r²SCAN run on Zr₄BiN₂S (P6̄m2) finished: Im ε_inter at ħω = 0.5 eV = 34, Im ε_inter at ħω = 0.75 eV = 49, Im ε_inter at ħω = 1 eV = 39, Im ε_inter at ħω = 1.25 eV = 36, Im ε_inter at ħω = 1.5 eV = 28, Im ε_inter at ħω = 2 eV = 21
r²SCAN+rVV10 with dielectric-dependent hybrid r²SCAN band edges run on F-43m CuCl(110) on I-42d CuGaS2(110) (remark: this method missed its lab check) finished: ΔEv (CuCl relative to CuGaS₂) = -0.42 eV, ΔEc (CuCl relative to CuGaS₂) = 0.34 eV
r²SCAN+rVV10 run on AsS₂ (C2) finished: Bader volume averaged over As sites = 19.9 Å^3, Bader volume averaged over S sites = 25.2 Å^3
r²SCAN run on ErSF (P4/nmm) finished: energy separation ΔE to the next valence band = 0.00 eV
HSE run on non-crystalline Hf₁₂.₅Al₂₅O₆₂.₅, Ce_Hf, arithmetic mean over sites (remark: this method missed its lab check; a learned potential made the glass) finished: vertical charge transition level above the VBM, charge +1 to 0 = 2.14 eV, vertical transition level (+1 → 0), depth below the conduction band minimum = 3.58 eV, vertical charge transition level above the VBM, charge 0 to -1 = 4.48 eV, vertical transition level (0 → -1), depth below the conduction band minimum = 1.25 eV, vertical charge transition level above the VBM, charge -1 to 0 = 1.85 eV, vertical transition level (-1 → 0), depth below the conduction band minimum = 3.88 eV
r²SCAN run on RhVMg (P4/nmm) finished: plasma frequency ωp = 2.57 eV, Fermi velocity vF (rms) = 2.95 ×10⁵ m/s, product of electrical resistivity ρ and carrier mean free path λ = 26.7 ×10⁻¹⁶ Ω m², minimum plasma frequency = 1.12 eV, plasma frequency along the direction where it is highest = 3.05 eV, ρλ along the most favorable axis = 19.2 ×10⁻¹⁶ Ω m²
r²SCAN run on Pt3Sb (Cmmm) finished: 400–700 nm absorption cross section per volume of a sphere in water in the small-particle limit = 9.6 μm²/μm³, 700–1350 nm absorption cross section per volume of a sphere in water in the small-particle limit = 3.5 μm²/μm³
r²SCAN run on D03 WTa₃ (Fm3̄m) finished: dν/dP of the highest-wavenumber mode = 1.4 cm-1/GPa, Grüneisen parameter γi of the highest-wavenumber mode = 1.76, minimum of −∂ln ωi/∂ln V over modes with ωi ≥ 50 cm-1 = 1.76, bulk modulus = 229 GPa
r²SCAN run on Sn₂NbTi (Pmm2) finished: volume per atom = 20.4 Å3/atom
r²SCAN run on CsRb2HgH5 (I4/mcm) finished: magnitude of CQ(Rb) = 8.78 MHz, frequency of the uppermost Rb NQR line = 4.42 MHz
r²SCAN run on In₂Au (I4/mcm) finished: mean density of states in a window of roughly ±0.2 eV centred on EF = 0.345 states/eV per atom
r²SCAN run on Ru₂Si on Si(110), with H segregation finished: γ_int = -0.18 J m⁻²
LDA run on AuLaO₂ (R3̄m) finished: calculated lowest direct bandgap = 2.377 eV
r²SCAN+rVV10 run on Cs₂SiAs₂ (Ibam) finished: electron DOS effective mass = 2.5 m₀, NC (300 K) = 9.9e+19 per cm³, CB1–CB2 separation = 0.00 eV, effective mass of holes = 0.81 m₀, density-of-states mass md* for holes = 0.90 m₀, hole effective density of states (Nv) at 300 K = 2.2e+19 per cm³
HSE run on non-crystalline 83SiO₂–11.7Sc₂O₃–5.3La₂O₃ (mol%) (remark: a learned potential made the glass) finished: calculated E_gap (incl. tail states) = 5.834 eV
HSE run on Al₃RhPd₂ (P3̄m1) (remark: doubtful: it includes the strain energy of another functional's geometry) finished: enthalpy of mixing ΔH_mix from the Pm3̄m end members RhAl and PdAl = 60.79 meV/atom
r²SCAN run on SnPtPr (Pnma) finished: Fermi velocity vF (rms) = 0.44 ×10⁶ m/s, logarithmic moment ωln of the Eliashberg function = 9.5 meV, λ-weighted rms phonon frequency √⟨ω²⟩ = 11 meV, λ⟨(ħω)²⟩ = 60 meV², energy below which phonons contribute 50% of the EPC constant λ = 9.2 meV, maximum phonon energy = 22 meV
r²SCAN run on Ga₄Au₄Sc₃ (Immm) finished: bare Drude plasma energy = 4.14 eV, minimum Drude plasma frequency over polarization directions = 2.40 eV, lowest plasmon energy ħω_pl = 12.49 eV, solar absorptance at zero transmittance = 43 %, visible light transmission (VLT) through a 10 nm film = 28 %, width of the photon-energy range with hyperbolic dispersion = 0.00 eV
r²SCAN run on TiHfCAs (P3̄m1) finished: ⟨ε2^inter⟩ (800–2500 nm) = 14
r²SCAN+rVV10 run on TiK₂TeS₂ (Cmcm) finished: effective mass of electrons along the crystallographic c axis = 0.33 m₀, electron effective mass along [100] = 7.5 m₀, b-axis electron effective mass = 12 m₀
r²SCAN+rVV10 run on cubic GeTe(100) deposited on SrO(100) finished: W_sep = 0.66 J m⁻², minimum atom–atom distance between film and substrate = 1.86 Å, interface dipole potential step ΔV = 2.00 eV
r²SCAN+U+rVV10 run on CoSnF₆·6H₂O (P1̄) finished: net magnetic moment μ = 0.12 Bohr magnetons per atom
r²SCAN+U run on MoNpCrO₆ (P3̄1c) finished: nearest-neighbour Cr–O distance = 1.98 Å, nearest-neighbour Np–O distance = 2.08 Å, nearest-neighbour Mo–O distance = 2.13 Å
r²SCAN+rVV10 run on Pd₃S(111) deposited on Au(111) finished: W_sep = 2.70 J m⁻², minimum atom–atom distance between film and substrate = 2.67 Å, Φ(Pd₃S) − Φ(Au) = -0.579 eV
r²SCAN+rVV10 with HSE06 band edges run on Mg3ZnSe4 (P-43m), Mg vacancy (remark: further charges may be stable) finished: ZPL energy for electron capture by the -1 charge state = 1.34 eV, Franck–Condon shift for electron capture at charge -1 = 0.56 eV, mean phonon energy ħω for electron capture at q = -1 = 25 meV, lower bound on the electron–phonon coupling strength (Huang–Rhys S) for electron capture at defect charge -1 = 21.9, configuration-coordinate crossing-point barrier for electron capture by the -1 charge state = 0.27 eV, luminescence band maximum for radiative capture of an electron by the defect with charge -1 = 0.78 eV
r²SCAN+U run on MnAgAs₂O₇ (C2) finished: me* = 2.30 m₀
r²SCAN run on Ba3SrN2F2 (Cm) (remark: signs depend on the cell's orientation) finished: ionic Pockels coefficient r42 = 13.0 pm/V, ionic Pockels coefficient r33 = -7.26 pm/V, ionic Pockels coefficient r23 = 6.12 pm/V, ionic Pockels coefficient r21 = -5.73 pm/V, ionic Pockels coefficient r62 = -3.83 pm/V, ionic Pockels coefficient r53 = -2.84 pm/V
r²SCAN+rVV10 run on Y₄SbTe₃ (I4/mmm) finished: Bader volume averaged over Y sites = 17.2 Å^3, Bader volume averaged over Sb sites = 42.1 Å^3, Bader volume averaged over Te sites = 40.6 Å^3
r²SCAN run on Sn₂MgO₅ (C2/c) finished: bulk modulus B0 = 155 GPa
LDA run on Nb4CuGa (I422) (remark: doubtful: it includes the strain energy of another functional's geometry) finished: formation energy per atom = -0.09 eV/atom
r²SCAN run on Ni₄GdP₂ (P4₂/mnm) finished: Gd 5d orbital occupancy per atom = 2.6, Gd 4f orbital occupancy per atom = 7.1, occupied Gd 4f band center relative to the Fermi level = -4.74 eV, Ni 3d orbital occupancy per atom = 8.8, occupied Ni 3d band center relative to the Fermi level = -2.12 eV, P 3p orbital occupancy per atom = 3.8
r²SCAN+rVV10 run on C₈H₈N₂O₄ (P1̄) finished: nearest-neighbour H–N distance = 1.02 Å, nearest-neighbour C–H distance = 1.08 Å, nearest-neighbour C–O distance = 1.21 Å, nearest-neighbour O–N distance = 1.23 Å, nearest-neighbour C–N distance = 1.37 Å